LaYCF (P-3m1) by phonons alone in r2SCAN, at 300 K => electron λ_mfp(300 K) 2.8 nm
Bi2Nb3 (I4/mmm, no. 139) by phonons alone in PBEsol, at 300 K => electron λ_mfp(300 K) 4.8 nm
ZnNiSc2 (Fm-3m, no. 225) by phonons alone in PBEsol, at 300 K => electron λ_mfp(300 K) 4.2 nm
D022 Ni3V by phonons alone in PBEsol, at 300 K => electron λ_mfp(300 K) 9.2 nm
Hf2GeP (P63/mmc, no. 194) by phonons alone in PBEsol, at 300 K => electron λ_mfp(300 K) 2.8 nm
zirconium carbosulfide MAX phase by phonons alone in PBEsol, at 300 K => electron λ_mfp(300 K) 23.1 nm
InHgNi3S2 (R-3m, no. 166) by phonons alone in PBEsol, at 300 K => electron λ_mfp(300 K) 9.4 nm
Sc3Be8P8 (P-3m1) by phonons alone in PBEsol, at 300 K => electron λ_mfp(300 K) 10.3 nm
V2CP MAX phase (P63/mmc, no. 194) by phonons alone in PBEsol, at 300 K => electron λ_mfp(300 K) 6.8 nm
NiCa2LiN2 (Pmmm, no. 47) by phonons alone in PBEsol, at 300 K => electron λ_mfp(300 K) 84.7 nm